Compound  Space group  Functional  Result  measured
Ba3(AsO4)2  R-3m  r²SCAN  shear modulus 36.3 GPa; Young modulus 94.3 GPa; ν 0.30; D_calc 5.57 g/cc; bulk modulus under hydrostatic loading 77.1 GPa; universal anisotropy index A^U 0.30  density = 5.612 g/cm³ (trigonal)
K2AcPuS4  P2/m  r2SCAN+rVV10 shifted to the HSE06 gap  calculated absorption onset energy minus bandgap 0.44 eV; absorption threshold for vertical transitions at α = 10 μm⁻¹ 3.86 eV; coefficient of direct absorption for 589 nm light 0.00 per μm; ideal solar cell efficiency for a 0.5 μm thick absorber with direct absorption only 6.3 %  -
La2Ni4AgSn3  P-4m2  r²SCAN  average QTAIM atomic volume of La 22.3 Å³; average QTAIM atomic volume of Ni 16.5 Å³; average QTAIM atomic volume of Ag 20.2 Å³; average QTAIM atomic volume of Sn 23.0 Å³  -
Ba4P2S  Fd-3m  PBEsol  conduction-band effective mass 0.46 m_0  -